## monoclinic IrNdPbLiO$_{6}$ [Pc, monoclinic]
DFT-r2SCAN results
heat of formation: -1.87 eV per atom